First-principles data

* distorted antiperovskite Ca3AsN, C_As: HSE06 hybrid DFT (0/+) defect level above the top of the valence band 0.16 eV, (0/+) defect level below the bottom of the conduction band 1.54 eV, (-/0) defect level above the top of the valence band 0.62 eV, (-/0) defect level below the bottom of the conduction band 1.08 eV
* Cs2VBr2Cl4 (I4/mmm): r²SCAN+U+rVV10 electron effective mass in the ab plane 3.1 m_e, effective mass of electrons along the crystallographic c axis 5.4 m_e
* Ba2Ge (Pnma), (100) surface, ending in Ba over Ba: r2SCAN meta-GGA workfunction 1.87 eV
* C16H20Cl2FeMnN6O2 (P-1): r²SCAN+rVV10 average Bader volume of Cl 31.0 Å³
* orthorhombic Pb3SnSe2Te2 (Fmm2): r2SCAN meta-GGA lowest ω_opt(Γ) (< 0 if imaginary) -33.29 1/cm
* SbCl5 (P63/mmc): r²SCAN+rVV10 average Bader volume of Sb 14.3 Å³, average Bader volume of Cl 33.4 Å³
* Cs3Sr2UTe6 (C2/m): r²SCAN+rVV10 average on-site force constant of Cs 27 N/m, average on-site force constant of Sr 63 N/m, average on-site force constant of U 167 N/m, average on-site force constant of Te 64 N/m
* tetragonal Ga2MgY (P4/mmm): r2SCAN meta-GGA CIE L* 86, color coordinate a* -1, color parameter b* 1, C* 2
* monoclinic magnesium chromate(VI) (C2/m), P_O (site 3 of 5), on 1 of 32 sublattice sites: GGA-PBEsol total magnetization of the cell 3 Bohr magnetons, largest atomic spin magnetic moment 0.744 Bohr magnetons
* monoclinic SrN2H6I2 (C2/m): r²SCAN+rVV10 N–H nearest-neighbor distance 1.02 Å, Sr–N nearest-neighbor distance 2.63 Å, H–I nearest-neighbor distance 2.83 Å
* CdTa on amorphous ZrO2: r²SCAN with HSE06 band edges (remark: a learned potential made the glass; doubtful) Schottky barrier Φ_p 4.066 eV
* a-Ti0.6Ta0.4O2.2 on a GaN substrate: dielectric-dependent PBE0 (remark: a learned potential made the glass) calculated E_g (insulator) 4.979 eV
* rhombohedral ZnNdPO (R-3m), holes in the valence band: HSE06 hybrid DFT maximum power factor divided by relaxation time at 300 K 11 ×10¹⁰ W/(m K² s), maximum power factor divided by relaxation time at 600 K 22 ×10¹⁰ W/(m K² s), maximum power factor divided by relaxation time at 900 K 31 ×10¹⁰ W/(m K² s)
* tetragonal Mn13Si3 (P4mm): r2SCAN meta-GGA calculated band gap 0.00 eV
* tetragonal LaTlTe4 (P4/nbm): r²SCAN's bands fitted to HSE06's (with spin-orbit coupling) input bandgap (HSE06+SOC) 0.72 eV
* Rh(110)/1L PbI2 contact: r²SCAN+rVV10 (remark: the sheet didn't stay whole) energy per unit area to separate the interface into unrelaxed slabs 1.795 J m⁻², interfacial spacing 2.082 Å, contact work function 4.606 eV, ΔE_vac on adding the sheet 0.124 eV
* monoclinic SnSi3 (Cm), Cu_i^{×}, 40-atom host supercell, Sn-rich regime: r²SCAN+rVV10 (remark: doubtful) formation energy E_f 1.26 eV
* Te33.33O66.67 glass, As_Te, ⟨…⟩ over sites: r2SCAN meta-GGA (remark: the same calculation in HSE06 failed its lab check; a learned potential made the glass) (0/+) defect level above the top of the valence band 1.86 eV, (-/0) defect level above the top of the valence band 0.39 eV, (-/+) defect level above the top of the valence band 1.12 eV
* hexagonal Ag5Mg (P-62m): r2SCAN meta-GGA resistivity × MFP, worst axis 10.1 ×10⁻¹⁶ Ω m²
* rhombohedral HfScPSe (R3m): r2SCAN meta-GGA (remark: metallic, and in good metals electrons carry most of the heat) Pugh ratio (K/G) 1.77, longitudinal sound velocity 5.11 km s⁻¹, transverse elastic wave velocity v_t 2.90 km s⁻¹, mean acoustic wave velocity 3.23 km s⁻¹, θ_D 358 K, minimum lattice contribution to the thermal conductivity 0.84 W m⁻¹ K⁻¹
* cubic GaIn2LiF6 (Fm-3m), element: Li: r²SCAN, harmonic r2SCAN frequency of the lowest optical mode at Γ (negative values denote imaginary frequencies) 32 1/cm, ω_max(Γ) (r2SCAN, no LO-TO splitting) 494 1/cm, lowest phonon frequency at cell-doubling wave vectors from r2SCAN (negative values denote imaginary modes) 16 1/cm, phonon ω_min (r2SCAN, negative if imaginary, else 0) 0 1/cm, r²SCAN maximum phonon frequency ω_max 494 1/cm, ⟨ω_ph⟩ (r2SCAN) 199 1/cm
* rhombohedral Sn4Pt2Cr (R-3m): r2SCAN meta-GGA occupation n_3d per Cr atom 5.0, Cr 3d-band center vs. E_F (occupied states) -1.75 eV, occupation n_5d per Pt atom 9.0, Pt 5d-band center vs. E_F (occupied states) -3.96 eV, occupation n_5s per Sn atom 1.5, Sn 5s-band center vs. E_F (occupied states) -7.51 eV
* orthorhombic SnGe5 (Imm2), (010)-plane biaxial strain: +4.5%, cell clamped out of plane: r2SCAN meta-GGA lowest ω_opt(Γ) (< 0 if imaginary) 69.32 1/cm
* orthorhombic AlPt2 (Pnma): r2SCAN meta-GGA Al-site V_zz 1.72 ×10²¹ V/m², quadrupole asymmetry parameter for aluminum 0.12, Al quadrupolar coupling constant C_Q (absolute value) 6.11 MHz, frequency of the uppermost Al NQR line 1.83 MHz
* orthorhombic KGeO3H (Cmc2_1): r2SCAN meta-GGA calculated band gap 4.23 eV
* rhombohedral Zn2Au2Pd (R-3m): r2SCAN meta-GGA interband ε_2 at 0.5 eV 72, interband ε_2 at 0.75 eV 48, interband ε_2 at 1 eV 28, interband ε_2 at 1.25 eV 21, interband ε_2 at 1.5 eV 17, interband ε_2 at 2 eV 11
* monoclinic ZrSnP2O8 (C2/m): r2SCAN meta-GGA bandgap pressure coefficient α_P -90.0 meV/GPa, calculated band gap volume deformation potential 4.74 eV, modulus of hydrostatic compression 52.6 GPa
* cubic chromium monosilicide (Pm-3m): revTPSS ΔH_f -0.16 eV/atom [lab value: CrSi (P213): formation enthalpy -15 kcal/mol, or -0.325 eV/atom (298 K)]
* rhombohedral Pd4Sb (0001) surface (R-3m): r2SCAN meta-GGA surface formation energy 0.96 J m⁻²
* orthorhombic RhGaMgO4 (Imma), holes in the valence band: r²SCAN+SOC (remark: The undoped crystal's own electrons and holes change the coefficient by 10 μV/K or more up to 10¹⁸ per cm³ at 900 K, and the second set's often at heavier doping and lower temperature too. Those values hang on the gap, and on giving electrons and holes the same relaxation time. r2SCAN usually makes a gap too narrow. HSE06 gives these bands a gap of 2.60 eV) S at carrier concentration 1e+18 cm⁻³ and T = 900 K 573 μV/K, S at carrier concentration 1e+19 cm⁻³ and T = 900 K 528 μV/K, S at carrier concentration 1e+20 cm⁻³ and T = 900 K 334 μV/K, S at carrier concentration 1e+21 cm⁻³ and T = 900 K 154 μV/K
* orthorhombic zinc germanium dinitride: r2SCAN meta-GGA ΔH_f -0.34 eV/atom
* tetragonal PdPrSb2 (P4/nmm): r²SCAN+rVV10 average Bader volume of Pr 21.1 Å³, average Bader volume of Pd 19.4 Å³, average Bader volume of Sb 29.5 Å³